Simulation summary

According to DFT (PBEsol), AgCu2GaTe4 (Amm2) has a cell volume V of 429.3 Å³, a number of formula units Z of 2 and a volume per atom of 26.83 Å³.

At the DFT (PBE) level, TiTaSiGe (Pmmn) shows a unit cell volume (Z = 2) of 127.5 Å³.

According to BEEF-vdW, Er₆Pd₂Pt (P6̄2m) has a unit cell volume (9 atoms) of 224.0 Å³.

According to HSE06+D3, YSiTe3 (P-31m) has a unit cell volume of 307.2 Å³ and a number of atoms in the cell of 10.

According to PET-OMat-S (machine-learned potential), GeMoO₅ (Pmn2₁) has a cell volume V (Z = 2) of 177.3 Å³.

According to DFT (r2SCAN), NbV₂Mn₆ (I4/mmm) has a volume of the conventional unit cell of 260.5 Å³ and a number of atoms in the cell of 18.

According to DFT (PBEsol), Ba₅CaSi₂O₂ (Imm2) has a unit-cell volume (20 atoms) of 558.0 Å³.

According to DFT (r2SCAN), Pb₂Cd₂SnSe₅ (R3̄m) has a cell volume V (hexagonal axes, Z = 3) of 790.9 Å³ and a volume per atom of 26.36 Å³.